{"compound": "Li3ReH6", "space_group": "Cmc21", "method": "r2SCAN shifted to the HSE06 gap", "refractive index n (λ → ∞)": 2.21, "optical permittivity ε_opt": 4.88, "real part of the complex refractive index at 589 nm": 2.33, "static electronic birefringence": 0.066, "birefringence at 589 nm": 0.103, "E_onset (direct absorption, α = 1/μm) [eV]": 3.02}